| crystal | space group | theory | result |
|---|---|---|---|
| Ti4AuIn3 | P4/mmm | r²SCAN | minimum Ti–Au interatomic distance 2.84 Å; shortest In–In bond length 2.98 Å; shortest Ti–Ti bond length 2.98 Å |
| RuLiO2 | Pnnm | r²SCAN | minimum Li–O interatomic distance 2.05 Å; minimum Ru–O interatomic distance 2.06 Å |
| Nb4Ni2In5 | P2/m | r²SCAN | shortest Ni–Ni bond length 2.48 Å; minimum Nb–Ni interatomic distance 2.61 Å; minimum Ni–In interatomic distance 2.70 Å; shortest In–In bond length 2.90 Å |
| Ce2Na2Br7 | Imm2 | r2SCAN+U | minimum Na–Br interatomic distance 2.95 Å; minimum Ce–Br interatomic distance 3.01 Å |
| MnGeO2 | P21 | r2SCAN+U+rVV10 | minimum Ge–O interatomic distance 1.89 Å; minimum Mn–O interatomic distance 2.06 Å |
| CuNiTiMg | F-43m | r²SCAN | minimum Mg–Ni interatomic distance 2.62 Å; minimum Ti–Cu interatomic distance 2.62 Å; minimum Ti–Ni interatomic distance 2.62 Å |
| IrLa4Te3 | Cmmm | r2SCAN+rVV10 | minimum La–Ir interatomic distance 2.90 Å; minimum La–Te interatomic distance 3.18 Å |
| MgIBr | C2/m | r2SCAN+rVV10 | minimum Mg–Br interatomic distance 2.67 Å; minimum Mg–I interatomic distance 2.90 Å |
| GaRuLa | P4/nmm | r²SCAN | minimum Ru–Ga interatomic distance 2.56 Å; minimum La–Ru interatomic distance 2.99 Å |
| YInSe3 | P3m1 | r2SCAN+rVV10 | minimum In–Se interatomic distance 2.54 Å; minimum Y–Se interatomic distance 2.78 Å |
| PdBa6N | C2/m | r2SCAN+rVV10 | minimum Ba–N interatomic distance 2.76 Å; minimum Ba–Pd interatomic distance 3.10 Å |
| CsBa2Cl5 | P21/c | r2SCAN+rVV10 | minimum Ba–Cl interatomic distance 3.04 Å; minimum Cs–Cl interatomic distance 3.38 Å |
| Sr5Al2F16 | Ccce | r²SCAN | minimum Al–F interatomic distance 1.79 Å; minimum Sr–F interatomic distance 2.44 Å |
| Ce2Sr2Ge2O | I4/mmm | r²SCAN | minimum Ce–O interatomic distance 2.41 Å; minimum Sr–O interatomic distance 2.99 Å; minimum Ce–Ge interatomic distance 3.19 Å |
| ScNi2Al5 | I4/mmm | r²SCAN | minimum Ni–Al interatomic distance 2.40 Å; minimum Sc–Al interatomic distance 2.82 Å |
| Ca3MoN3 | Cmcm | r²SCAN | minimum Mo–N interatomic distance 1.89 Å; minimum Ca–N interatomic distance 2.41 Å |
| ZnPtZr2 | Amm2 | r²SCAN | minimum Pt–Zn interatomic distance 2.71 Å; minimum Zr–Pt interatomic distance 2.81 Å; minimum Zr–Zn interatomic distance 2.81 Å |
| Al4Ag3MgCa2 | P-4m2 | r²SCAN | minimum Ag–Al interatomic distance 2.56 Å; minimum Mg–Al interatomic distance 2.76 Å; minimum Ca–Ag interatomic distance 3.24 Å |
| Ir4Hf3Mg | R-3m | r²SCAN | minimum Hf–Ir interatomic distance 2.73 Å; minimum Mg–Ir interatomic distance 2.83 Å |
| PtRhTiMg | F-43m | r²SCAN | minimum Mg–Pt interatomic distance 2.69 Å; minimum Mg–Rh interatomic distance 2.69 Å; minimum Ti–Rh interatomic distance 2.69 Å |
| C14H10Br2CoN2S2 | P2/c | r2SCAN+rVV10 | minimum H–C interatomic distance 1.08 Å; minimum N–C interatomic distance 1.31 Å; shortest C–C bond length 1.38 Å; minimum C–S interatomic distance 1.71 Å; minimum N–Co interatomic distance 2.00 Å; minimum Co–Br interatomic distance 2.37 Å |
| CaGdNi2Al4 | Amm2 | r²SCAN | minimum Ni–Al interatomic distance 2.44 Å; minimum Ca–Ni interatomic distance 2.81 Å; minimum Gd–Ni interatomic distance 2.83 Å |
| Ga3Bi5Cl12 | R-3c | r2SCAN+rVV10 | minimum Ga–Cl interatomic distance 2.18 Å; shortest Bi–Bi bond length 3.02 Å |
| AlTi2Zr | P4/mmm | r²SCAN | shortest Ti–Ti bond length 2.95 Å; minimum Zr–Al interatomic distance 2.95 Å |
| Pt14RhFe | Amm2 | r²SCAN | minimum Fe–Pt interatomic distance 2.72 Å; minimum Rh–Pt interatomic distance 2.73 Å; shortest Pt–Pt bond length 2.74 Å |
| Ba6TlTe2I3 | C2/m | r2SCAN+rVV10 | minimum Tl–Ba interatomic distance 3.36 Å; minimum Ba–Te interatomic distance 3.47 Å; minimum Ba–I interatomic distance 3.62 Å |
| Cs2Mo3O12Se | P63 | r²SCAN | minimum Mo–O interatomic distance 1.71 Å; minimum Se–O interatomic distance 1.71 Å; minimum Cs–O interatomic distance 3.05 Å |
| MnTlNa2Cl6 | R3 | r2SCAN+U+rVV10 | minimum Mn–Cl interatomic distance 2.40 Å; minimum Tl–Cl interatomic distance 2.60 Å; minimum Na–Cl interatomic distance 2.63 Å |
| Pd3ZrSc2 | P4/mmm | r²SCAN | minimum Sc–Pd interatomic distance 2.80 Å; minimum Zr–Pd interatomic distance 2.95 Å |
| Cs3InU3S8 | R-3m | r2SCAN+rVV10 | minimum In–S interatomic distance 2.73 Å; minimum U–S interatomic distance 2.77 Å; minimum Cs–S interatomic distance 3.48 Å |
| AuSeO3Br | P-1 | r2SCAN+rVV10 | minimum Se–O interatomic distance 1.71 Å; minimum Au–O interatomic distance 1.99 Å; minimum Au–Br interatomic distance 2.40 Å |
| Ag2AsTeS4 | P1 | r2SCAN+rVV10 | minimum As–S interatomic distance 2.23 Å; minimum Te–S interatomic distance 2.33 Å; minimum Ag–S interatomic distance 2.48 Å |